We ran r²SCAN+rVV10 on SrMnTeO6 (space group P312) and found that its theoretical density is 5.08 g/cm³, its E_hull (compound itself excluded from the hull) is -65 meV per atom and its cohesive energy of the solid is 4.88 eV atom⁻¹.
We ran LDA on RbIF2 (space group C2/m) and found that its theoretical density is 4.44 g/cm³.
When potassium beryllium fluoroborate (space group R32) is calculated with PBEsol, the theoretical density is 2.39 g/cm³. In the lab, KBe2(BO3)F2 (R32) shows a density of 2.4 g/cm³ (single crystal).
We ran r²SCAN on ThMnGa3 (space group P42/mmc) and found that its theoretical density is 8.62 g/cm³, its E_hull (compound itself excluded from the hull) is 41 meV per atom, its cohesive energy of the solid is 4.04 eV atom⁻¹ and its DOS at E_F is 0.34 per eV per atom.